According to r²SCAN, Ag₂SnSe₂ in R3̄m, rhombohedral has a convex hull distance ΔE_hull of 89 meV/atom, an atomisation energy per atom of 2.99 eV per atom, a density of states at the Fermi level of 0.09 per eV per atom, an unenhanced Sommerfeld coefficient γ of 1.10 mJ/(mol K²), a D_calc of 7.15 g/cm³ and a formation energy with SOC of -0.177 eV per atom.

At the PBEsol+DMFT level, NbCu2 in P63/mmc shows an electronic specific heat coefficient of 10.116 mJ/(mol K²).

At the r²SCAN+rVV10 level, Ba2AgTe in Cmcm shows a convex hull distance ΔE_hull of 66 meV/atom, an atomisation energy per atom of 3.64 eV per atom, a density of states at the Fermi level of 0.72 per eV per atom, an unenhanced Sommerfeld coefficient γ of 6.76 mJ/(mol K²), a D_calc of 5.27 g/cm³ and a formation energy with SOC of -1.109 eV per atom.

At the r²SCAN level, Tl₂Ra₂Ca₂Cu₃O₁₀ in Imm2, orthorhombic shows an atomisation energy per atom of 4.42 eV per atom, a density of states at the Fermi level of 0.10 per eV per atom, an unenhanced Sommerfeld coefficient γ of 4.6 mJ/(mol K²), a D_calc of 7.74 g/cm³ and a formation energy with SOC of -1.715 eV per atom.

At the a learned potential, harmonic, on a structure that the potential relaxed and DFT didn't level, Ti₄N₅ in I4/m, tetragonal shows a MLIP ratio of the top to the bottom of the first phonon gap (1 if gapless) of 1, a zero-point energy from a machine-learned potential of 77.0 meV/atom and a vibrational entropy at 298 K from a machine-learning potential of 130.5 J/(mol K).

At the r²SCAN level, Sr₃Al₂ZrO₉ in P3̄m1, trigonal shows a convex hull distance ΔE_hull of 87 meV/atom, an atomisation energy per atom of 6.00 eV per atom, a density of states at the Fermi level of 0.31 per eV per atom, an unenhanced Sommerfeld coefficient γ of 10.8 mJ/(mol K²) and a D_calc of 5.09 g/cm³.

At the r²SCAN level, NaBaIrH₆ in F4̄3m, cubic shows a S_vib(50 K) of 25.2 J/(mol K), a S_vib(100 K) of 63.0 J/(mol K), a S_vib(200 K) of 116.1 J/(mol K), a S_vib(298 K) of 156.6 J/(mol K), a S_vib(600 K) of 252.9 J/(mol K) and a S_vib(1000 K) of 344.7 J/(mol K).

At the r²SCAN level, Ca4PtCu in C2/c shows a convex hull distance ΔE_hull of 73 meV/atom, an atomisation energy per atom of 3.38 eV per atom, a density of states at the Fermi level of 0.53 per eV per atom, an unenhanced Sommerfeld coefficient γ of 7.44 mJ/(mol K²), a D_calc of 4.03 g/cm³ and a formation energy with SOC of -0.379 eV per atom.

According to r²SCAN, Ga₅P₄As in Imm2, orthorhombic has a lowest optical-branch frequency at the BZ center (negative for an imaginary mode) of 73.22 cm⁻¹, a mean coefficient of linear thermal expansion at room temperature of 5.048 ppm/K, an average Grüneisen parameter at room temperature of 0.727, a Cp at room temperature of 220.8 J/(mol K) and a third-law entropy at 298.15 K of 270.4 J/(mol K).

According to r²SCAN, VGaAsO in P4/nmm, tetragonal has a convex hull distance ΔE_hull of 341 meV/atom, an atomisation energy per atom of 4.35 eV per atom, a density of states at the Fermi level of 0.23 per eV per atom, an unenhanced Sommerfeld coefficient γ of 2.20 mJ/(mol K²) and a D_calc of 4.93 g/cm³.

According to r²SCAN, TiCr₅Ga₂ in P4̄m2, tetragonal has a convex hull distance ΔE_hull of 125 meV/atom, an atomisation energy per atom of 3.53 eV per atom, a density of states at the Fermi level of 0.43 per eV per atom, an unenhanced Sommerfeld coefficient γ of 8.08 mJ/(mol K²) and a D_calc of 6.44 g/cm³.

According to r²SCAN, PdZnAl in I4mm, tetragonal has a convex hull distance ΔE_hull of 68 meV/atom, an atomisation energy per atom of 3.61 eV per atom, a density of states at the Fermi level of 0.27 per eV per atom, an unenhanced Sommerfeld coefficient γ of 1.92 mJ/(mol K²) and a D_calc of 7.75 g/cm³.

At the PBEsol+DMFT level, Sc2NbZn in P4/mmm shows an electronic specific heat coefficient of 9.736 mJ/(mol K²).

At the PET-OMAD-S (machine-learned potential) level, W₂IrRh in P4/mmm, tetragonal shows a third-law entropy at 298.15 K of 141.96 J/(mol K).

At the PBEsol+DMFT level, NiCuTe in F4̄3m, cubic shows an electronic specific heat coefficient of 4.413 mJ/(mol K²).

According to r²SCAN, Na₃Sn₂ClF₆ in R3̄c, rhombohedral has an isochoric heat capacity CV at T = 50 K of 80 J/(mol K), an isochoric heat capacity CV at T = 100 K of 164 J/(mol K), an isochoric heat capacity CV at T = 200 K of 242 J/(mol K), an isochoric heat capacity CV at T = 298 K of 270 J/(mol K), an isochoric heat capacity CV at T = 600 K of 292 J/(mol K) and an isochoric heat capacity CV at T = 1000 K of 296 J/(mol K).

According to PBEsol+DMFT, Co₄Al₃Ge in P4/mmm, tetragonal (under biaxial strain of -2% in the (001) plane) has an electronic specific heat coefficient of 23.464 mJ/(mol K²).

At the r²SCAN+rVV10 level, Y₄Te₂SeS₄ in C2/m, monoclinic shows a S_vib(50 K) of 48 J/(mol K), a S_vib(100 K) of 138 J/(mol K), a S_vib(200 K) of 283 J/(mol K), a S_vib(298 K) of 382 J/(mol K), a S_vib(600 K) of 566 J/(mol K) and a S_vib(1000 K) of 705 J/(mol K).

According to r²SCAN, glassy Co₀.₆₁Cr₀.₂₆Zr₀.₁₃ (remark: a learned potential made the glass) has a vibrational entropy at room temperature of 3.75 k_B per atom and a ZPVE of 34.2 meV/atom.

According to r²SCAN, SrTiNiAs₂ in I4̄m2, tetragonal has a convex hull distance ΔE_hull of 21 meV/atom, an atomisation energy per atom of 4.38 eV per atom, a density of states at the Fermi level of 0.09 per eV per atom, an unenhanced Sommerfeld coefficient γ of 1.05 mJ/(mol K²) and a D_calc of 5.62 g/cm³.

At the r²SCAN level, La₁₂Ru₂Pt₅ in C2/m, monoclinic shows a convex hull distance ΔE_hull of 48 meV/atom, an atomisation energy per atom of 5.40 eV per atom, a density of states at the Fermi level of 0.86 per eV per atom, an unenhanced Sommerfeld coefficient γ of 38.8 mJ/(mol K²), a D_calc of 8.06 g/cm³ and a formation energy with SOC of -0.744 eV per atom.

At the r²SCAN level, Rh2VSn in I4/mmm shows an isochoric heat capacity CV at T = 50 K of 27.2 J/(mol K), an isochoric heat capacity CV at T = 100 K of 64.8 J/(mol K), an isochoric heat capacity CV at T = 200 K of 88.4 J/(mol K), an isochoric heat capacity CV at T = 298 K of 94.4 J/(mol K), an isochoric heat capacity CV at T = 600 K of 98.4 J/(mol K) and an isochoric heat capacity CV at T = 1000 K of 99.2 J/(mol K).

At the r²SCAN, harmonic level, MnFeGa in P6₃/mmc, hexagonal shows a r2SCAN first phonon gap ω_top/ω_bottom (no gap = 1) of 1, a r2SCAN ZPE of 34.7 meV/atom and a r2SCAN vibrational entropy at 298 K of 90.0 J/(mol K).

According to r²SCAN, Ba4SrAg5 in P4/mmm has a convex hull distance ΔE_hull of 45 meV/atom, an atomisation energy per atom of 2.66 eV per atom, a density of states at the Fermi level of 0.89 per eV per atom, an unenhanced Sommerfeld coefficient γ of 21.0 mJ/(mol K²) and a D_calc of 5.90 g/cm³.

According to r²SCAN, HfNi15Sb4 in P4/mmm has a convex hull distance ΔE_hull of 35 meV/atom, an atomisation energy per atom of 4.48 eV per atom, a density of states at the Fermi level of 0.76 per eV per atom, an unenhanced Sommerfeld coefficient γ of 35.6 mJ/(mol K²), a D_calc of 10.2 g/cm³ and a formation energy with SOC of -0.165 eV per atom.

According to PBEsol+DMFT, the (0001) TiCo₃ surface in R3̄m, rhombohedral (film thickness 12.3 Å) has an electronic specific heat coefficient of 33.272 mJ/(mol K²).

According to PBEsol+DMFT, the (001) surface of GdRuO4 in P21/c (3.6 Å film) (remark: not the ground state) has an electronic specific heat coefficient of 80.58 mJ/(mol K²).

At the r²SCAN level, Ba6Pd2P in Pnnm shows a convex hull distance ΔE_hull of 54 meV/atom, an atomisation energy per atom of 3.24 eV per atom, a density of states at the Fermi level of 0.53 per eV per atom, an unenhanced Sommerfeld coefficient γ of 11.16 mJ/(mol K²) and a D_calc of 4.25 g/cm³.

According to PBEsol+DMFT, the (100) MgMo₂Si₂ surface in P4/mbm, tetragonal (film thickness 6.6 Å) has an electronic specific heat coefficient of 15.495 mJ/(mol K²).

According to r²SCAN, Ba13Au2 in P-1 has an atomisation energy per atom of 2.45 eV per atom, a density of states at the Fermi level of 0.95 per eV per atom, an unenhanced Sommerfeld coefficient γ of 33.8 mJ/(mol K²), a D_calc of 3.94 g/cm³ and a formation energy with SOC of -0.233 eV per atom.

At the r²SCAN level, MgV₅Ru₆ in Immm, orthorhombic shows a convex hull distance ΔE_hull of 19 meV/atom, an atomisation energy per atom of 5.56 eV per atom, a density of states at the Fermi level of 0.78 per eV per atom, an unenhanced Sommerfeld coefficient γ of 22.0 mJ/(mol K²) and a D_calc of 9.09 g/cm³.

According to PBEsol+DMFT, YNiSi in P-6m2 (on the lattice of YAuSi) has an electronic specific heat coefficient of 6.255 mJ/(mol K²).